With Boltzmann equation in PBEsol, we obtain for B1 O3 Rh1 (#167) (temperature: 300, grain: 20) a PBEsol-BTE ⟨κ_lat⟩ at 300 K of 60.77 W/(m K), a lowest directional κL at 300 K from the PBEsol phonon Boltzmann transport equation of 55.25 W/(m K), a κL,max/κL,min at 300 K from the PBEsol phonon BTE of 1.15, a PBEsol-BTE average phonon linewidth normalized by frequency at 300 K of 0.5 %, a relative contribution of phonon coherences to the lattice thermal conductivity at 300 K (BTE, PBEsol) of 1 % and a directionally averaged κL at 300 K for 20 nm grains from the PBEsol phonon BTE of 11.53 W/(m K).
Calculations on Bi2 Ca3 Ge3 O12 (#230) (temperature: 300) with Boltzmann equation in PBEsol yield a PBEsol-BTE ⟨κ_lat⟩ at 300 K of 1.46 W/(m K), a lowest directional κL at 300 K from the PBEsol phonon Boltzmann transport equation of 1.46 W/(m K), a κL,max/κL,min at 300 K from the PBEsol phonon BTE of 1.00, a PBEsol-BTE average phonon linewidth normalized by frequency at 300 K of 4.9 % and a relative contribution of phonon coherences to the lattice thermal conductivity at 300 K (BTE, PBEsol) of 53 %.